Computed values

When BaSr₂Mg₃O₆ (space group C2) (+4.5% shear, axes [100] and [010]) is calculated with HSE06+BSE, the index of refraction at 589 nm (excitons included) is 1.941.
When zinc-blende MgSe (space group F-43m) is calculated with HSE06+BSE, the index of refraction at 589 nm (excitons included) is 2.459. In the lab, MgSe (phase not stated) shows a refractive index of 2.42 (at 589 nm).
We ran HSE06+BSE on ScGa₂AlN₄ (space group P-42m) (ε_biax = -0.8% in the (100) plane) and found that its index of refraction at 589 nm (excitons included) is 2.542.
When CaMgSe2 (space group R-3m) is calculated with HSE06+BSE, the index of refraction at 589 nm (excitons included) is 2.652.
We ran HSE06+BSE on CaAl2SnO6 (space group R3) and found that its index of refraction at 589 nm (excitons included) is 2.037.
We ran HSE06+BSE on LuOI (space group P4/nmm) (at the lattice parameters of LaOI) and found that its index of refraction at 589 nm (excitons included) is 2.363.
When KLiS (space group P-6m2) is calculated with G0W0+BSE, the index of refraction at 589 nm (excitons included) is 1.949.